When Br4H4OS3Zr4 [R3m, #160] is calculated with HSE06+D3, the unit cell volume (hexagonal axes, Z = 3) is 851.6 Å³. We ran r²SCAN+rVV10 on C20H16Br2CuN8O8 [P-1, #2] and found that its volume of the unit cell (Z = 1) is 563.2 Å³ and its volume per atom is 10.24 Å³. When Cd3Zn2S2Se3 [Cm] is calculated with Stillinger-Weber (force field), the conventional cell volume is 489.6 Å³ and the number of atoms in the cell is 20. We ran PET-OMATPES (a learned potential that was trained on r²SCAN), at its own relaxed structure and not DFT's on rock salt ClLi and found that its volume of the conventional unit cell is 131.7 Å³ and its number of formula units Z is 4. We ran MACE-MPA-0 (machine-learned potential) on CCd2In [Cmcm, #63] and found that its unit cell volume (16 atoms) is 358.2 Å³ and its volume per atom is 22.39 Å³. We ran PBEsol on AlBiInP [Pmm2, #25] and found that its unit cell volume is 112.7 Å³, its number of atoms in the cell is 4 and its volume per atom is 28.17 Å³. We ran optB86b-vdW on cubic Laves phase Co2Nb and found that its unit-cell volume is 297.4 Å³ and its number of atoms in the cell is 24. We ran r2SCAN on Ni2CuIn2 [P3m1] and found that its cell volume V (Z = 1) is 79.08 Å³. We ran PBEsol on HfSnSiGeO8 [Imm2] and found that its unit-cell volume is 250.6 Å³ and its number of atoms in the cell is 24. We ran r2SCAN on MgMoN2 [P-6m2, #187] and found that its unit cell volume is 77.92 Å³, its number of formula units Z is 2 and its volume per atom is 9.740 Å³. We ran HSE06 on BaAu3 [R-3m] and found that its cell volume V (hexagonal axes, Z = 3) is 320.7 Å³ and its volume per atom is 26.73 Å³. When AlBaCuSi2 [I-4m2, #119] is calculated with PBEsol, the unit cell volume (Z = 2) is 192.1 Å³. When Mn3NiP [P4/mmm, #123] is calculated with PBEsol (remark: not the ground state), the conventional cell volume (Z = 1) is 71.59 Å³. We ran r2SCAN on Mn4Al5Si3 [P4mm] and found that its unit-cell volume (Z = 1) is 146.4 Å³ and its volume per atom is 12.20 Å³. We ran PET-OMat-S (machine-learned potential) on GaPu [Pm-3m, #221] and found that its cell volume is 45.32 Å³ and its number of atoms in the cell is 2. We ran r2SCAN on AsGaSZn [R3m, #160] and found that its unit cell volume (hexagonal axes, 12 atoms) is 255.2 Å³ and its volume per atom is 21.27 Å³. When InGaAlN3 [Cm] is calculated with SevenNet-0 (machine-learned potential), the unit cell volume (Z = 4) is 306.0 Å³ and the volume per atom is 12.75 Å³. We ran HSE06 on AuCa2Ga3 [Cm, #8] and found that its cell volume (12 atoms) is 258.0 Å³ and its volume per atom is 21.50 Å³. We ran r²SCAN+U on Li2Sr3Fe4O11 [Cmmm] and found that its cell volume is 442.4 Å³ and its number of atoms in the cell is 40. We ran PBE on YCoO3 [Pnma] and found that its unit-cell volume is 209.6 Å³ and its number of formula units Z is 4. We ran MACE-MPA-0 (machine-learned potential) on Ge2S3Se [P1, #1] (remark: doubtful: it relaxed to a cell whose proportions differ from the given one's by over 8%) and found that its cell volume is 530.3 Å³ and its number of formula units Z is 3. We ran MACE-MPA-0 (machine-learned potential) on NbTe4 [P4/mcc, #124] and found that its unit cell volume (10 atoms) is 294.6 Å³. When Br6Ca3Sb2 [R-3m, #166] is calculated with vdW-DF3-opt2, the cell volume (hexagonal axes) is 1075 Å³ and the number of formula units Z is 3. When YLuAl2O6 [P-3m1] is calculated with PET-MAD-S 1.6 (machine-learned potential), the conventional cell volume (10 atoms) is 114.9 Å³.